compound & space group & method & result & experimental value \\
\hline
LiFeSiO4 & Pc & r2SCAN+U & shear modulus 30.0 GPa; Young's modulus 77.9 GPa; Poisson ratio 0.30; density 3.10 g/cm³; hydrostatic bulk modulus 58.3 GPa; universal anisotropy index 1.8 & - \\
C6H22N4OS3Sn & P-1 & r2SCAN+rVV10 & shear modulus 7.8 GPa; Young's modulus 20.5 GPa; Poisson ratio 0.32; density 1.80 g/cm³; hydrostatic bulk modulus 18.7 GPa; universal anisotropy index 0.47 & - \\
palladium bismuth selenide (Pd5BiSe) & P4/mmm & r²SCAN & shear modulus 23 GPa; Young's modulus 67 GPa & - \\
K2Hg3Ge2S8 & Aea2 & r2SCAN+rVV10 & shear modulus 12.5 GPa; Young's modulus 31.8 GPa; Poisson ratio 0.28; density 4.70 g/cm³; hydrostatic bulk modulus 23.2 GPa; universal anisotropy index 0.31 & density = 4.674 g/cm³ (α, orthorhombic, X-ray density) \\
K3Na(SeS)(CO3) & P1 & r²SCAN & shear modulus 10 GPa; Young's modulus 26 GPa & - \\
Ta5Ga2As & Fmmm & r²SCAN & shear modulus 94.8 GPa; Young's modulus 246 GPa; Poisson ratio 0.30; density 14.1 g/cm³; hydrostatic bulk modulus 200 GPa; universal anisotropy index 0.48 & - \\
AgGePS & Pca2_1 & r2SCAN+rVV10 & shear modulus 24 GPa; Young's modulus 65 GPa & - \\
AgAlSn & P21/m & r²SCAN & shear modulus 20.1 GPa; Young's modulus 54.9 GPa; Poisson ratio 0.36; density 6.92 g/cm³; hydrostatic bulk modulus 67.0 GPa; universal anisotropy index 1.9 & - \\
YP2O7 & Pa-3 & r²SCAN & shear modulus 26.0 GPa; Young's modulus 71.1 GPa; Poisson ratio 0.37; density 2.53 g/cm³; hydrostatic bulk modulus 89.1 GPa; universal anisotropy index 0.78 & - \\
Ba7Sr8YO2(O2)15 & P1 & r²SCAN & shear modulus 35 GPa; Young's modulus 92 GPa & - \\
Ti-Co-Au-Zn compound Ti4Co2Au2Zn & I4/mmm & r²SCAN & shear modulus 63 GPa; Young's modulus 165 GPa & - \\
ScPd2Au & Pmmn & r²SCAN & shear modulus 47.4 GPa; Young's modulus 129 GPa; Poisson ratio 0.36; density 11.4 g/cm³; hydrostatic bulk modulus 152 GPa; universal anisotropy index 0.36 & - \\
RbZn2(SeO3)2(OH) & P-1 & r²SCAN & shear modulus 12.1 GPa; Young's modulus 30.8 GPa; Poisson ratio 0.28; density 4.10 g/cm³; hydrostatic bulk modulus 21.5 GPa; universal anisotropy index 1.4 & - \\
β-silver molybdate & - & r2SCAN+rVV10 & shear modulus 13 GPa; Young's modulus 38 GPa & - \\
lutetium cobalt oxide (Lu2Co3O7) & Pnnm & r²SCAN & shear modulus 67 GPa; Young's modulus 176 GPa & - \\
indium zirconium nitride (InZr4N3) & P6_3/mmc & r²SCAN & shear modulus 113 GPa; Young's modulus 281 GPa; Poisson ratio 0.25; density 7.36 g/cm³; hydrostatic bulk modulus 184 GPa; universal anisotropy index 0.04 & - \\
Hf2TeS3 & R-3m & r2SCAN+rVV10 & shear modulus 30 GPa; Young's modulus 74 GPa & - \\
kappa-phase Hf9W4S & - & r²SCAN & shear modulus 46 GPa; Young's modulus 125 GPa & - \\
Hf-Zr-Pt-Bi compound Hf3Zr3PtBi2 & P-62m & r²SCAN & shear modulus 63.4 GPa; Young's modulus 162 GPa; Poisson ratio 0.28; density 11.7 g/cm³; hydrostatic bulk modulus 121 GPa; universal anisotropy index 0.18 & - \\
gadolinium hafnium nitride (GdHf2N3) & P-3m1 & r²SCAN & shear modulus 160 GPa; Young's modulus 390 GPa & - \\
lanthanum iridium palladium arsenide (LaIrPdAs2) & P4/nmm & r²SCAN & shear modulus 52.1 GPa; Young's modulus 139 GPa; Poisson ratio 0.33; density 10.1 g/cm³; hydrostatic bulk modulus 138 GPa; universal anisotropy index 0.05 & - \\
Sr2RuC18H18Br6 & P-1 & r2SCAN+rVV10 & shear modulus 29 GPa; Young's modulus 70 GPa & - \\
Ag2GeTeO6 & P-31c & r²SCAN & shear modulus 16.0 GPa; Young's modulus 46.0 GPa; Poisson ratio 0.44; density 6.63 g/cm³; hydrostatic bulk modulus 114 GPa; universal anisotropy index 39 & - \\
magnesium manganese fluoride (Mg2MnF6) & P4_2/mnm & r2SCAN+U & shear modulus 44.0 GPa; Young's modulus 115 GPa; Poisson ratio 0.31; density 3.46 g/cm³; hydrostatic bulk modulus 101 GPa; universal anisotropy index 1.6 & - \\
ordered Cd0.2Zn0.8Te & P3m1 & r²SCAN & shear modulus 22 GPa; Young's modulus 56 GPa & - \\
La6AlSe5 & C2/m & r2SCAN+rVV10 & shear modulus 35.6 GPa; Young's modulus 90.7 GPa; Poisson ratio 0.27; density 5.98 g/cm³; hydrostatic bulk modulus 67.1 GPa; universal anisotropy index 2.1 & - \\
MgSi2P2Cl2 & R-3m & r2SCAN+rVV10 & shear modulus 22 GPa; Young's modulus 55 GPa & - \\
zinc cyanamide & R-3m & r²SCAN & shear modulus 34 GPa; Young's modulus 93 GPa & - \\
cesium tin bismuth phosphide (Cs5SnBi2P) & P2_1/c & r2SCAN+rVV10 & shear modulus 8 GPa; Young's modulus 21 GPa & - \\
InGaAsP & R3m & r²SCAN & shear modulus 39 GPa; Young's modulus 97 GPa & - \\
Pd-Cu-In compound Pd6CuIn5 & Immm & r²SCAN & shear modulus 30.9 GPa; Young's modulus 86.1 GPa; Poisson ratio 0.40; density 10.5 g/cm³; hydrostatic bulk modulus 137 GPa; universal anisotropy index 5.3 & - \\
Ca2SF2 & P-3m1 & r²SCAN & shear modulus 43.0 GPa; Young's modulus 108 GPa; Poisson ratio 0.25; density 2.89 g/cm³; hydrostatic bulk modulus 72.5 GPa; universal anisotropy index 0.13 & - \\